Calculated properties

Calculations on amorphous Hf0.6Ga0.4O1.54N0.17 on GaN with r²SCAN (remark: a learned potential made the glass) yield a dielectric film density of 7.554 g/cm3 and an optical permittivity of the dielectric of 3.991.
Calculations on a-Si3N4 on 4H-SiC with r²SCAN (remark: a learned potential made the glass) yield a dielectric film density of 2.773 g/cm3 and an optical permittivity of the dielectric of 3.871.
Calculations on a-Zn0.9Ga0.1O0.76N0.19 on GaN with r²SCAN (remark: a learned potential made the glass) yield a dielectric film density of 5.227 g/cm3 and an optical permittivity of the dielectric of 4.895.